formula	space group	theory	result
Mg2TiFeRh4	P4/mmm	r2SCAN	energy above hull 14 meV/atom; cohesive energy 4.93 eV/atom; states at Fermi level 0.20 per eV per atom; unenhanced Sommerfeld coefficient 3.84 mJ/(mol K²); density 8.26 g/cm³
ScV6Ge6	#191	a learned potential, harmonic, at constant volume, without any electrons' part, on a structure that the potential relaxed and DFT didn't	harmonic heat capacity at 298 K by a learned potential 294 J/(mol K)